DFT results

HSE06 gives Ag2BaS2SnTe2 in C2, monoclinic a conventional cell volume of 488.5 Å³ and a number of formula units Z of 2. MACE-MPA-0 (machine-learned potential) gives ordered Mg0.5Zn0.5O in Pmn21, orthorhombic a volume of the conventional unit cell of 102.5 Å³, a number of atoms in the cell of 8 and a volume per atom of 12.81 Å³. rigid-ion Morse (force field) predicts that O6Sn2Zr in P-31m, trigonal has a cell volume V (9 atoms) of 108.7 Å³. r2SCAN predicts that FeCoPt in I4mm has a cell volume (Z = 2) of 77.58 Å³ and a volume per atom of 12.93 Å³. PBE gives cubic rubidium triiodoplumbate a conventional cell volume of 260.5 Å³, a number of atoms in the cell of 5 and a volume per atom of 52.11 Å³. r²SCAN+rVV10 gives Cd3ZnS4 in P-43m a volume of the conventional unit cell of 187.6 Å³ and a number of formula units Z of 1. MACE-MPA-0 (machine-learned potential) gives Cr5Sc in C2/m, monoclinic a volume of the conventional unit cell (12 atoms) of 157.6 Å³. r2SCAN gives Mg2Ni5CuB in I4/mmm a unit cell volume of 409.0 Å³ and a number of atoms in the cell of 36. PBEsol predicts that AlAs6Ga3In2 in P2, monoclinic has a unit-cell volume of 293.5 Å³, a number of atoms in the cell of 12 and a volume per atom of 24.46 Å³. r2SCAN gives TiV2W4Tl in I4/mmm a cell volume V of 532.5 Å³ and a number of atoms in the cell of 32. AM05 predicts that Cd2MgSSe2 in Imm2, orthorhombic has a cell volume V of 318.2 Å³, a number of atoms in the cell of 12 and a volume per atom of 26.52 Å³. LAK gives metallic silver a volume of the conventional unit cell (4 atoms) of 77.45 Å³. PW91 gives Fe3Pd in Pm-3m, cubic (remark: not the ground state; doubtful) a unit cell volume (Z = 1) of 52.03 Å³. HSE06+D3 predicts that I4Sb4Se3Te in P3m1, trigonal has a unit-cell volume of 410.0 Å³ and a number of atoms in the cell of 12. r2SCAN predicts that BCoMn in Fmmm, orthorhombic has a unit-cell volume (Z = 8) of 218.6 Å³. r²SCAN+rVV10 gives germanium(II) sulfide in Pmmn, orthorhombic a unit cell volume of 475.4 Å³ and a number of formula units Z of 10. r2SCAN predicts that C2Ca2S in P4/nmm, tetragonal has a unit cell volume (Z = 2) of 189.5 Å³. BEEF-vdW gives ordered Mg0.75Zn0.25O in P-6m2, hexagonal a volume of the unit cell of 92.68 Å³ and a number of atoms in the cell of 8. SOGGA gives Sc2Al4As5Se in C2 a unit-cell volume (Z = 2) of 452.2 Å³ and a volume per atom of 18.84 Å³. PBE predicts that CeGd3O4 in Amm2, orthorhombic has a conventional cell volume of 318.3 Å³ and a number of atoms in the cell of 16. PBEsol predicts that Cu4PtRh in P4/mmm, tetragonal has a cell volume of 74.46 Å³ and a number of atoms in the cell of 6. r2SCAN predicts that MgSb4Zn in Pc, monoclinic has a unit cell volume of 402.2 Å³ and a number of formula units Z of 2. HSE06 gives Ba3O9Po2Th in P-3m1, trigonal a volume of the unit cell of 267.8 Å³ and a number of formula units Z of 1. revPBE predicts that Ga2Hg in Fm-3m, cubic has a cell volume of 285.6 Å³ and a number of formula units Z of 4. optB88-vdW gives BaCa2N8Sr in P2, monoclinic a cell volume V of 181.1 Å³, a number of formula units Z of 1 and a volume per atom of 15.09 Å³. PET-OMat-S (machine-learned potential) predicts that NiAuCuAl in F-43m has a unit cell volume (Z = 4) of 218.5 Å³. r²SCAN+rVV10 gives S5SeTiZr2 in Cm, monoclinic a volume of the conventional unit cell (Z = 2) of 399.9 Å³ and a volume per atom of 22.21 Å³. r2SCAN predicts that ordered K0.5Rb2.5AgBr2 in C2/m, monoclinic has a volume of the unit cell of 1018 Å³ and a number of atoms in the cell of 24. r2SCAN gives B3NO3 in P63/mmc, hexagonal a conventional cell volume (14 atoms) of 134.3 Å³. LDA predicts that α-germanium(II) telluride has a unit cell volume (hexagonal axes, Z = 3) of 156.4 Å³ and a volume per atom of 26.07 Å³. r²SCAN+rVV10 gives zinc carbodiimide in I-4m2, tetragonal a cell volume V of 102.4 Å³ and a number of formula units Z of 2. SevenNet-0 (machine-learned potential) gives Al6As3BiSb2 in C2/m, monoclinic a unit cell volume (Z = 2) of 518.3 Å³.